Computed values

Compound; Space group; Case; Functional; Remark; Result
CuAuAl2Se4; I-4; at 4 GPa; HSE; -; calculated E_gap 2.00 eV
Pb2HgS2Cl2; C2/m; +3% biaxial strain in the (001) plane; r²SCAN; doubtful: it relaxed to a cell whose proportions differ from the given one's by over 8%; V/N 31.1 Å^3/atom
P63/mmc Nb2AlC(0001) on Fm-3m MgO(100); -; -; r2SCAN+rVV10; this method failed a lab check: work of separation; work per unit area to separate the interface into two free surfaces 0.928 J/m^2
Fm-3m LaH2(111) on Fm-3m CaF2(111); -; -; r2SCAN+rVV10 with HSE06 band edges; this method failed a lab check: a barrier's change between two metals on one substrate; "Schottky barrier height for electrons 2.26 eV; Schottky barrier height for holes 7.23 eV"